Compound & Space group & Theory & Result \\
\hline
Cs2Bi2US6 & C2/m & r²SCAN+rVV10 & ΔE$_{hull}$ 0.0 meV per atom; E$_{coh}$ 4.01 eV per atom; mass per unit volume 5.23 g/cm³; formation enthalpy with spin-orbit coupling -1.119 eV per atom \\
K$_2$Na$_2$OsO$_6$ & C2/m & r²SCAN & ΔE$_{hull}$ 24 meV per atom; E$_{coh}$ 4.18 eV per atom; mass per unit volume 4.10 g/cm³; formation enthalpy with spin-orbit coupling -1.541 eV per atom \\
KLiCdH4 & P63 & r²SCAN & ΔE$_{hull}$ 35 meV per atom; E$_{coh}$ 2.05 eV per atom; mass per unit volume 2.40 g/cm³ \\
C$_{14}$H$_{12}$N$_2$O$_5$ & P$\bar{1}$ & r²SCAN+rVV10 & ΔE$_{hull}$ 266 meV per atom; E$_{coh}$ 5.11 eV per atom; mass per unit volume 1.56 g/cm³ \\
AlTe (aluminium monotelluride) & R$\bar{3}$m & r²SCAN+rVV10 & ΔE$_{hull}$ 4 meV per atom; E$_{coh}$ 3.56 eV per atom; mass per unit volume 4.09 g/cm³; formation enthalpy with spin-orbit coupling -0.429 eV per atom \\
AcCoIrO$_6$ & P312 & r²SCAN+U & ΔE$_{hull}$ 1 meV per atom; mass per unit volume 7.93 g/cm³; formation enthalpy with spin-orbit coupling -1.822 eV per atom \\
YTeCl & Pmmn & r²SCAN+rVV10 & ΔE$_{hull}$ 44 meV per atom; E$_{coh}$ 4.81 eV per atom; mass per unit volume 4.24 g/cm³; formation enthalpy with spin-orbit coupling -2.089 eV per atom \\
LaIrF$_7$ & P2$_1$/c & r²SCAN & ΔE$_{hull}$ 0.0 meV per atom; E$_{coh}$ 4.83 eV per atom; mass per unit volume 5.37 g/cm³; formation enthalpy with spin-orbit coupling -2.939 eV per atom; atomization energy per atom with SOC 4.76 eV per atom \\
TlSbO$_2$ & C2/c & r²SCAN+rVV10 & ΔE$_{hull}$ 10 meV per atom; E$_{coh}$ 3.93 eV per atom; mass per unit volume 7.47 g/cm³; formation enthalpy with spin-orbit coupling -1.169 eV per atom \\
C$_4$H$_3$CuI$_2$N$_2$ & P2$_1$/c & r²SCAN+rVV10 & ΔE$_{hull}$ 284 meV per atom; E$_{coh}$ 4.49 eV per atom; mass per unit volume 3.53 g/cm³; formation enthalpy with spin-orbit coupling 0.056 eV per atom \\
Mg$_4$MnTe$_5$ & I$\bar{4}$ & r²SCAN+rVV10 & ΔE$_{hull}$ 11 meV per atom; E$_{coh}$ 3.25 eV per atom; mass per unit volume 3.98 g/cm³; formation enthalpy with spin-orbit coupling -0.916 eV per atom \\
CsLuUS$_5$ & Cmcm & r²SCAN+rVV10 & ΔE$_{hull}$ 0.0 meV per atom; E$_{coh}$ 5.14 eV per atom; mass per unit volume 5.49 g/cm³; formation enthalpy with spin-orbit coupling -1.795 eV per atom \\